Calculated properties

DFT (PBEsol) gives Ti<sub>3</sub>S<sub>5</sub> (C2/c) a volume of 17 Å³ per atom.
DFT (r2SCAN) gives BaMgAgGa<sub>2</sub> (Imm2) a nearest neighbours (Ga–Ga) of 2.69 Å, a nearest neighbours (Mg–Ga) of 2.75 Å, a nearest neighbours (Mg–Ag) of 2.76 Å and a nearest neighbours (Ba–Ag) of 3.49 Å.
HSE06 + spin-orbit coupling gives electrons in AgTiO(AsO4) (C2/c) a Seebeck coefficient at 900 K (doping 1e+18 per cm³) of -744 μV/K, a Seebeck coefficient at 900 K (doping 1e+19 per cm³) of -546 μV/K, a Seebeck coefficient at 900 K (doping 1e+20 per cm³) of -350 μV/K and a Seebeck coefficient at 900 K (doping 1e+21 per cm³) of -172 μV/K.
a learned potential, harmonic, on a structure that the potential relaxed and DFT didn't gives Ga2SbP (I-42d) a lowest optical phonon at Γ (negative if imaginary) by a learned potential of 72 cm⁻¹, a highest phonon at Γ without the LO shift by a learned potential of 364 cm⁻¹, a lowest phonon among the waves that double the cell (negative if imaginary) by a learned potential of 57 cm⁻¹, a most imaginary phonon (negative, or 0 if there is none) by a learned potential of 0 cm⁻¹, a top of the phonon spectrum by a learned potential of 377 cm⁻¹ and a mean phonon frequency by a learned potential of 198 cm⁻¹.
DFT (r2SCAN) gives CrPd<sub>2</sub>Cu (P4/mmm) a log moment slope with log volume of 0.47 and a hydrostatic bulk modulus of 158 GPa.
r2SCAN+rVV10 predicts that TiSnS<sub>3</sub> (Pnma) has a bulk over shear modulus of 1.57, a longitudinal sound speed of 4.04 km/s, a transverse sound speed of 2.37 km/s, a mean sound speed of 2.63 km/s, a Debye temperature of 281 K and a minimum lattice thermal conductivity of 0.63 W/(m K).
MACE-MPA-0 (machine-learned potential) predicts that InGa<sub>5</sub>P<sub>2</sub>As<sub>4</sub> (P3m1) has an energy of formation of -0.3 eV per atom.
optB88-vdW predicts that CaHfNa2Te4 (P2/m) (remark: doubtful: the gap is so narrow that the bands may be inverted) has a mean electron mass of 0.34 electron masses.